Calculated properties

* tetragonal Zr2NbRu5B2 (P4/mbm, No. 127): r2SCAN volume-specific absorption cross-section σ_abs/V of a small sphere in H₂O (400–700 nm) 6.8 μm²/μm³, volume-specific absorption cross-section σ_abs/V of a small sphere in H₂O (700–1350 nm) 2.2 μm²/μm³
* PdRhO3 (Cmmm): r2SCAN volume-specific absorption cross-section σ_abs/V of a small sphere in H₂O (400–700 nm) 12 μm²/μm³, volume-specific absorption cross-section σ_abs/V of a small sphere in H₂O (700–1350 nm) 6.3 μm²/μm³
* monoclinic Tl3BiPu2Se6 (C2/m, No. 12): r2SCAN+rVV10 electron effective mass at 2° from the a axis 4.4 m_0, electron effective mass along a direction 2° from the reciprocal axis c* 29 m_0, electron effective mass along the b axis 36 m_0
* orthorhombic Ta2Nb3Ru (Cmmm, No. 65): r2SCAN real part of the dielectric constant at a wavelength of 633 nm -5.1, imaginary part of the dielectric function at 633 nm 30